{"compound": "La3AlCrS7", "space_group": "No. 4", "method": "r²SCAN", "lattice vibrational entropy at 50 K [J/(mol K)]": 38, "lattice vibrational entropy at 100 K [J/(mol K)]": 120, "lattice vibrational entropy at 200 K [J/(mol K)]": 265, "lattice vibrational entropy at 298 K [J/(mol K)]": 370, "lattice vibrational entropy at 600 K [J/(mol K)]": 569, "lattice vibrational entropy at 1000 K [J/(mol K)]": 719}
{"compound": "SrLa2PuAs4", "space_group": "P2/m", "method": "r²SCAN+rVV10", "convex hull distance ΔE_hull [meV atom⁻¹]": 48, "E_coh [eV per atom]": 4.83, "total DOS at the Fermi energy [per eV per atom]": 0.26, "unrenormalized Sommerfeld coefficient γ0 [mJ/(mol K²)]": 4.96, "mass density [g/cc]": 6.61, "energy of formation including the spin-orbit interaction [eV per atom]": -1.544}
{"compound": "La2Ru2Ge2B", "space_group": "C2/m", "method": "r²SCAN", "convex hull distance ΔE_hull [meV atom⁻¹]": 0.0, "E_coh [eV per atom]": 5.69, "total DOS at the Fermi energy [per eV per atom]": 0.44, "unrenormalized Sommerfeld coefficient γ0 [mJ/(mol K²)]": 7.28, "mass density [g/cc]": 7.50}
{"compound": "SrMg2Pd2Sn2", "space_group": "R-3m", "method": "r²SCAN", "convex hull distance ΔE_hull [meV atom⁻¹]": 59, "E_coh [eV per atom]": 3.47, "total DOS at the Fermi energy [per eV per atom]": 0.41, "unrenormalized Sommerfeld coefficient γ0 [mJ/(mol K²)]": 6.79, "mass density [g/cc]": 6.08, "energy of formation including the spin-orbit interaction [eV per atom]": -0.619}
{"compound": "LaMg2SnGe", "space_group": "No. 107", "method": "r²SCAN", "convex hull distance ΔE_hull [meV atom⁻¹]": 44, "E_coh [eV per atom]": 3.47, "total DOS at the Fermi energy [per eV per atom]": 0.48, "unrenormalized Sommerfeld coefficient γ0 [mJ/(mol K²)]": 5.60, "mass density [g/cc]": 5.12, "energy of formation including the spin-orbit interaction [eV per atom]": -0.576}
{"compound": "MgZrIrGa", "space_group": "No. 216", "method": "PET-OMAD-S (machine-learned potential)", "lowest zone-center optical phonon frequency (negative if imaginary) [cm-1]": 125.4, "directionally averaged linear coefficient of thermal expansion (CTE) at 300 K [ppm/K]": 11.95, "mean Gruneisen parameter ⟨γ⟩ (300 K)": 2.091, "Cp (300 K) [J/(mol K)]": 95.28, "entropy S at T = 298.15 K [J/(mol K)]": 136.80}
{"compound": "Mg3PdAu4", "space_group": "No. 123", "method": "r²SCAN", "convex hull distance ΔE_hull [meV atom⁻¹]": 43, "E_coh [eV per atom]": 3.39, "total DOS at the Fermi energy [per eV per atom]": 0.29, "unrenormalized Sommerfeld coefficient γ0 [mJ/(mol K²)]": 5.60, "mass density [g/cc]": 11.83, "energy of formation including the spin-orbit interaction [eV per atom]": -0.536}
{"compound": "MoPt5", "space_group": "No. 189", "method": "PBEsol+DMFT", "electronic specific heat coefficient Cel/T [mJ/(mol K²)]": 18.126}